First-principles data

KMnWF$_6$ (space group Pmmm, orthorhombic) / r²SCAN+U / unit cell volume (Z = 1) 146.0 Å³
SnGeSb$_2$S$_5$ (space group R3m, rhombohedral) / LDA / unit cell volume (hexagonal axes) 603.6 Å³ / number of atoms in the cell 27 / volume per atom 22.36 Å³
L11 PtCu / PBE / volume of the unit cell (hexagonal axes) 84.06 Å³ / number of atoms in the cell 6
β-MoNi$_4$ / HISS / cell volume V 110.8 Å³ / number of formula units Z 2
LaSeF (space group P-6m2) / r2SCAN / unit cell volume (Z = 1) 64.23 Å³
Ca$_4$CuGa$_3$ (space group Pmm2, orthorhombic) / r²SCANh / unit cell volume 205.4 Å³ / number of atoms in the cell 8
Mg$_2$HfGa (space group P4/mmm, tetragonal) / r2SCAN / volume of the unit cell 76.13 Å³ / number of atoms in the cell 4
D022 NbAl3 (space group I4/mmm) / PBEsol / volume of the unit cell 125.2 Å³ / number of atoms in the cell 8
RhCu$_3$ (space group I4/mmm, tetragonal) / PBEsol / volume of the unit cell (Z = 2) 95.97 Å³
CuTi2Te4 (space group C2/m) / HSE06 / volume of the unit cell 336.9 Å³ / number of atoms in the cell 14 / volume per atom 24.06 Å³
YHfAu2Ge2 (space group P-3m1) / AM05 / volume of the conventional unit cell (Z = 1) 114.8 Å³
AlInSb2 (space group P-4m2) / PET-MAD-S 1.6+D3(BJ) (machine-learned potential) / unit cell volume 126.4 Å³ / number of formula units Z 1